Computed values

Within r2SCAN, PbDyCuSe3 (space group Pnma, orthorhombic) is found to have a stiffness matrix element C11 of 98.6 GPa, a stiffness matrix element C12 of 23.9 GPa, a stiffness matrix element C13 of 34.5 GPa, a stiffness matrix element C22 of 111 GPa, a stiffness matrix element C23 of 36.8 GPa and a stiffness matrix element C33 of 74.6 GPa.

Within r²SCAN+rVV10, C13H23N3O3 (space group P1, triclinic) is found to have a stiffness matrix element C11 of 21.3 GPa, a stiffness matrix element C12 of 10.9 GPa, a stiffness matrix element C13 of 8.0 GPa, a stiffness matrix element C22 of 17.9 GPa, a stiffness matrix element C23 of 10.0 GPa and a stiffness matrix element C33 of 19.5 GPa.

Mn5O8 (space group C2/m, monoclinic) was studied in r²SCAN+U, where its stiffness matrix element C11 equals 253 GPa, its stiffness matrix element C12 equals 82.1 GPa, its stiffness matrix element C13 equals 118 GPa, its stiffness matrix element C22 equals 312 GPa, its stiffness matrix element C23 equals 105 GPa and its stiffness matrix element C33 equals 264 GPa.

La2Cu7Al12 (space group P-3, trigonal) was studied in r2SCAN, where its stiffness matrix element C15 equals 8.8 GPa.

MgMn2(PO4)2F2 (space group P-1, triclinic) was studied in r²SCAN+U, where its stiffness matrix element C44 equals 61.1 GPa, its stiffness matrix element C55 equals 64.1 GPa, its stiffness matrix element C66 equals 45.3 GPa, its stiffness matrix element C14 equals -6.2 GPa, its stiffness matrix element C15 equals -30.7 GPa and its stiffness matrix element C16 equals -3.4 GPa.

Within r2SCAN, Ba2SrMoO6 (space group C2/m) is found to have a stiffness matrix element C11 of 192 GPa, a stiffness matrix element C12 of 62.0 GPa, a stiffness matrix element C13 of 84.9 GPa, a stiffness matrix element C22 of 175 GPa, a stiffness matrix element C23 of 93.3 GPa and a stiffness matrix element C33 of 168 GPa.

La2Pt3Ga2 (space group Cmcm, orthorhombic) was studied in r2SCAN, where its stiffness matrix element C11 equals 165 GPa, its stiffness matrix element C12 equals 80.9 GPa, its stiffness matrix element C13 equals 94.0 GPa, its stiffness matrix element C22 equals 172 GPa, its stiffness matrix element C23 equals 83.4 GPa and its stiffness matrix element C33 equals 113 GPa.

C15H15FN2OS (space group Cc) was studied in r²SCAN+rVV10, where its stiffness matrix element C44 equals 11.7 GPa, its stiffness matrix element C55 equals 1.2 GPa, its stiffness matrix element C66 equals 1.3 GPa, its stiffness matrix element C15 equals 1.3 GPa, its stiffness matrix element C25 equals -0.4 GPa and its stiffness matrix element C35 equals -3.7 GPa.

ScMg3Pd4 (space group P4/mmm, tetragonal) was studied in r2SCAN, where its stiffness matrix element C11 equals 178 GPa, its stiffness matrix element C12 equals 58.9 GPa, its stiffness matrix element C13 equals 86.5 GPa, its stiffness matrix element C33 equals 145 GPa, its stiffness matrix element C44 equals 53.5 GPa and its stiffness matrix element C66 equals 11.4 GPa.

Ba3Au2As4 (space group C2/m) was studied in r²SCAN+rVV10, where its stiffness matrix element C44 equals 20.5 GPa, its stiffness matrix element C55 equals 27.5 GPa, its stiffness matrix element C66 equals 22.6 GPa, its stiffness matrix element C15 equals -0.9 GPa, its stiffness matrix element C25 equals -11.0 GPa and its stiffness matrix element C35 equals -5.4 GPa.

Cu4CdZnSn2S8 (space group P-42m, tetragonal) was studied in r2SCAN, where its stiffness matrix element C11 equals 97.3 GPa, its stiffness matrix element C12 equals 65.0 GPa, its stiffness matrix element C13 equals 62.6 GPa, its stiffness matrix element C33 equals 97.6 GPa, its stiffness matrix element C44 equals 38.1 GPa and its stiffness matrix element C66 equals 42.5 GPa.

Within r²SCAN+U, monoclinic CeTaO4 is found to have a stiffness matrix element C44 of 105 GPa, a stiffness matrix element C55 of 56.5 GPa, a stiffness matrix element C66 of 28.4 GPa, a stiffness matrix element C15 of 5.2 GPa, a stiffness matrix element C25 of 15.3 GPa and a stiffness matrix element C35 of -10.3 GPa.

Ti2TaZnC (space group P4/mmm, tetragonal) was studied in r2SCAN, where its stiffness matrix element C11 equals 344 GPa, its stiffness matrix element C12 equals 72.0 GPa, its stiffness matrix element C13 equals 95.6 GPa, its stiffness matrix element C33 equals 413 GPa, its stiffness matrix element C44 equals 70.7 GPa and its stiffness matrix element C66 equals 93.7 GPa.

Within r2SCAN, Sr2AgGe2Si (space group Fmmm, orthorhombic) is found to have a stiffness matrix element C44 of 31.2 GPa, a stiffness matrix element C55 of 55.2 GPa and a stiffness matrix element C66 of 31.5 GPa.

Within r²SCAN+rVV10, Y4CuTe3 (space group Cmmm, orthorhombic) is found to have a stiffness matrix element C11 of 103 GPa, a stiffness matrix element C12 of 25.9 GPa, a stiffness matrix element C13 of 66.2 GPa, a stiffness matrix element C22 of 139 GPa, a stiffness matrix element C23 of 18.6 GPa and a stiffness matrix element C33 of 108 GPa.

Within r²SCAN+U, CuMnO3 (space group P-1, triclinic) is found to have a stiffness matrix element C24 of 20.0 GPa, a stiffness matrix element C25 of -7.0 GPa, a stiffness matrix element C26 of 3.9 GPa, a stiffness matrix element C34 of 46.6 GPa, a stiffness matrix element C35 of -25.5 GPa and a stiffness matrix element C36 of 10.2 GPa.

Within r2SCAN, ZrTa4 (space group I4/m, tetragonal) is found to have a stiffness matrix element C16 of 5.5 GPa.

Within r2SCAN, Ca2MgScSe4 (space group P2/m, monoclinic) is found to have a stiffness matrix element C11 of 116 GPa, a stiffness matrix element C12 of 34.0 GPa, a stiffness matrix element C13 of 39.7 GPa, a stiffness matrix element C22 of 114 GPa, a stiffness matrix element C23 of 40.6 GPa and a stiffness matrix element C33 of 107 GPa.

Within r²SCAN+rVV10, beta-Cu2HgI4 is found to have a stiffness matrix element C11 of 35.1 GPa, a stiffness matrix element C12 of 24.7 GPa, a stiffness matrix element C13 of 19.4 GPa, a stiffness matrix element C33 of 28.4 GPa, a stiffness matrix element C44 of 12.0 GPa and a stiffness matrix element C66 of 17.5 GPa.

Within r2SCAN, Pu2Rh2In (space group P4/mbm, tetragonal) is found to have a stiffness matrix element C11 of 138 GPa, a stiffness matrix element C12 of 96.2 GPa, a stiffness matrix element C13 of 86.9 GPa, a stiffness matrix element C33 of 123 GPa, a stiffness matrix element C44 of 31.4 GPa and a stiffness matrix element C66 of 37.7 GPa.

Within r2SCAN, Y2Mg3Au2 (space group C2/m) is found to have a stiffness matrix element C11 of 103 GPa, a stiffness matrix element C12 of 60.2 GPa, a stiffness matrix element C13 of 47.9 GPa, a stiffness matrix element C22 of 102 GPa, a stiffness matrix element C23 of 50.1 GPa and a stiffness matrix element C33 of 91.9 GPa.

Within r2SCAN, Y2Pt8P (space group Amm2) is found to have a stiffness matrix element C44 of 41.4 GPa, a stiffness matrix element C55 of 68.1 GPa and a stiffness matrix element C66 of 77.9 GPa.

BiNiO3 (space group R3, rhombohedral) was studied in r²SCAN+U, where its stiffness matrix element C11 equals 222 GPa, its stiffness matrix element C12 equals 115 GPa, its stiffness matrix element C13 equals 64.7 GPa, its stiffness matrix element C33 equals 165 GPa, its stiffness matrix element C44 equals 69.7 GPa and its stiffness matrix element C14 equals 4.7 GPa.

SrAg2ScF8 (space group P-1, triclinic) was studied in r2SCAN, where its stiffness matrix element C44 equals 9.8 GPa, its stiffness matrix element C55 equals 29.2 GPa, its stiffness matrix element C66 equals 20.4 GPa, its stiffness matrix element C14 equals 1.3 GPa, its stiffness matrix element C15 equals 1.2 GPa and its stiffness matrix element C16 equals -1.3 GPa.

CaNi3Cu2 (space group P6/mmm, hexagonal) was studied in r2SCAN, where its stiffness matrix element C11 equals 193 GPa, its stiffness matrix element C12 equals 79.4 GPa, its stiffness matrix element C13 equals 85.4 GPa, its stiffness matrix element C33 equals 262 GPa and its stiffness matrix element C44 equals 64.0 GPa.

Within r2SCAN, Y2PdSn4 (space group Amm2, orthorhombic) is found to have a stiffness matrix element C44 of 28.9 GPa, a stiffness matrix element C55 of 34.6 GPa and a stiffness matrix element C66 of 44.3 GPa.

Within r2SCAN, MoPt2Au (space group P4/mmm) is found to have a stiffness matrix element C11 of 368 GPa, a stiffness matrix element C12 of 136 GPa, a stiffness matrix element C13 of 186 GPa, a stiffness matrix element C33 of 291 GPa, a stiffness matrix element C44 of 62.3 GPa and a stiffness matrix element C66 of 69.6 GPa.

Hf2MoO6 (space group P-1, triclinic) was studied in r²SCAN+U, where its stiffness matrix element C24 equals -4.7 GPa, its stiffness matrix element C25 equals -5.4 GPa, its stiffness matrix element C26 equals -9.7 GPa, its stiffness matrix element C34 equals 42.1 GPa, its stiffness matrix element C35 equals 11.9 GPa and its stiffness matrix element C36 equals 2.1 GPa.

Sr2Zn(BO3)2 (space group C2/m, monoclinic) was studied in r2SCAN, where its stiffness matrix element C44 equals 23.8 GPa, its stiffness matrix element C55 equals 34.0 GPa, its stiffness matrix element C66 equals 72.7 GPa, its stiffness matrix element C15 equals -0.3 GPa, its stiffness matrix element C25 equals 0.2 GPa and its stiffness matrix element C35 equals 0.0 GPa.

Hf4Ru7As6 (space group Im-3m, cubic) was studied in r2SCAN, where its stiffness matrix element C11 equals 333 GPa, its stiffness matrix element C12 equals 152 GPa and its stiffness matrix element C44 equals 92.0 GPa.

Within r²SCAN+U, β-MnB4O7 is found to have a stiffness matrix element C44 of 151 GPa, a stiffness matrix element C55 of 130 GPa and a stiffness matrix element C66 of 98.2 GPa.

Y4Rh5In (space group P4/mmm, tetragonal) was studied in r2SCAN, where its stiffness matrix element C11 equals 159 GPa, its stiffness matrix element C12 equals 122 GPa, its stiffness matrix element C13 equals 91.6 GPa, its stiffness matrix element C33 equals 192 GPa, its stiffness matrix element C44 equals 42.7 GPa and its stiffness matrix element C66 equals 51.3 GPa.